Calculated properties

optB86b-vdW run on CsICl2 in R-3m finished: conventional cell volume (hexagonal axes, Z = 3) = 413.5 Å³
rVV10 run on C4H20Cl6Ir2O6 in P-1, no. 2 finished: unit cell volume (38 atoms) = 421.5 Å³, volume per atom = 11.09 Å³
DFT (r2SCAN) run on cadmium mercury zinc telluride (Cd3Hg2ZnTe6) in Cm, no. 8 finished: cell volume = 819.9 Å³, number of atoms in the cell = 24, volume per atom = 34.16 Å³
r2SCAN+U run on FeF3 in P6322 finished: cell volume (Z = 2) = 94.24 Å³
DFT (r2SCAN) run on zinc lanthanum sulfide (Zn2LaS3) in P-3m1, no. 164 finished: volume of the unit cell = 116.0 Å³, number of atoms in the cell = 6
optPBE-vdW run on magnesium zirconium oxide (MgZrO3) in Imma, no. 74 finished: unit cell volume = 242.4 Å³, number of atoms in the cell = 20
DFT (LDA) run on zinc indium aluminum oxide (Zn3InAlO6) in R3m, no. 160 finished: unit cell volume (hexagonal axes) = 367.6 Å³, number of atoms in the cell = 33
PET-OMat-S (machine-learned potential) run on GeBi2S2Te2 in I-4m2 finished: cell volume (14 atoms) = 399.8 Å³